crystal, symmetry, system, theory, "Eg (paramagnetic, frontier-band DMFT) [eV]", persistent local magnetic moment (frontier-band DMFT) [μB], instantaneous local moment √⟨m_z²⟩ from DMFT for the frontier bands [μB]
monoclinic CrTi₂O₆, C2/m, "bands: r2scan, kelvin: 600", "r2SCAN+DMFT on the frontier bands at 600 K, paramagnetic", 1.2, 2, 2